Within HSE06 with spin-orbit coupling, TlGeIBr2 [Cm] is found to have a HSE06 single-axis weight of the spin polarisation at the bottom of the conduction band of 54 %, a CB-edge spin splitting Δc from HSE06 of 101 meV, an energy gap Eg from the HSE06 hybrid functional with spin–orbit interaction of 0.96 eV, a HSE06 share of the spin texture along one axis near the VBM of 54 % and a VB-edge spin splitting Δv from HSE06 of 3 meV.